At the optB88-vdW level, Au2Zn (space group I4/mmm) shows a volume of the unit cell of 100.8 Å³ and a number of atoms in the cell of 6.

At the DFT (r2SCAN) level, K2YHf2O2N3 (space group R-3m) shows a volume of the unit cell (hexagonal axes, 30 atoms) of 438.0 Å³ and a volume per atom of 14.60 Å³.

According to DFT (r2SCAN), Mg2ZnSb2 (space group P3m1) has a volume of the unit cell (5 atoms) of 123.2 Å³ and a volume per atom of 24.64 Å³.

According to hybrid DFT (HSE06), tetragonal TiRh2Zn (space group P4/mmm) has a volume of the unit cell (4 atoms) of 55.62 Å³.

According to hybrid DFT (HSE06), trigonal Ba2MnZnO2SeS (space group P3m1) has a volume of the unit cell of 365.6 Å³ and a number of formula units Z of 2.

According to DFT (r2SCAN), monoclinic Cs2Al2Se3S (space group Pm) has a volume of the unit cell of 301.1 Å³ and a number of formula units Z of 1.

According to r2SCAN+rVV10, tetragonal InSe (space group I4/mcm) has a volume of the unit cell (16 atoms) of 441.0 Å³.

According to DFT (r2SCAN), orthorhombic Pd3Te2 (space group Cmcm) has a volume of the unit cell of 396.6 Å³, a number of atoms in the cell of 20 and a volume per atom of 19.83 Å³.

At the PET-OMAD-S (machine-learned potential) level, monoclinic Cu2ZrS3 (space group C2/m) shows a volume of the unit cell (24 atoms) of 433.7 Å³.

At the hybrid DFT (HSE06) level, tetragonal SrPb2Bi (space group P4/mmm) shows a volume of the unit cell of 127.2 Å³, a number of formula units Z of 1 and a volume per atom of 31.79 Å³.

At the BEEF-vdW level, Ti6AlGaC2 (space group Fm-3m) shows a volume of the unit cell of 580.4 Å³ and a number of atoms in the cell of 40.

According to DFT (r2SCAN), tetragonal ZrTiGe (space group P4/nmm) has a volume of the unit cell of 109.5 Å³, a number of atoms in the cell of 6 and a volume per atom of 18.25 Å³.

According to hybrid DFT (HSE06), rhombohedral SnGe3 (space group R-3m) has a volume of the unit cell (hexagonal axes) of 621.2 Å³ and a number of formula units Z of 6.

At the ωB97X level, Ag2ZnSnS4 (space group I-42m) shows a volume of the unit cell (16 atoms) of 375.8 Å³.

At the DFT (r2SCAN) level, monoclinic Lu2CoGe2 (space group C2/m) shows a volume of the unit cell of 366.8 Å³ and a number of atoms in the cell of 20.

According to hybrid DFT (HSE06), HfGeO4 (space group I41/amd) has a volume of the unit cell of 278.4 Å³ and a number of formula units Z of 4.

According to DFT (r2SCAN), hexagonal WO3 (space group P6/mmm) has a volume of the unit cell (12 atoms) of 180.8 Å³.

According to MACE-MPA-0 (machine-learned potential), wurtzite CdTe has a volume of the unit cell (Z = 2) of 147.4 Å³.

At the DFT (r2SCAN) level, orthorhombic TiCo5 (space group Cmmm) shows a volume of the unit cell (Z = 2) of 136.9 Å³.

At the PBEsol+D3(BJ) level, wurtzite BP shows a volume of the unit cell of 45.98 Å³ and a number of formula units Z of 2.

At the PET-OMat-S (machine-learned potential) level, tetragonal LuPt2Ni (space group P4/mmm) shows a volume of the unit cell (4 atoms) of 63.74 Å³.

According to DFT (PBEsol), Cu2HgCl4 (space group I-42m) has a volume of the unit cell (Z = 2) of 325.9 Å³.

According to PET-OMat-S (machine-learned potential), rhombohedral C3GeSi6 (space group R3m) has a volume of the unit cell (hexagonal axes, Z = 3) of 426.4 Å³.

According to DFT (r2SCAN), tetragonal La2Ni4InSi3 (space group P-4m2) has a volume of the unit cell of 170.9 Å³ and a number of atoms in the cell of 10.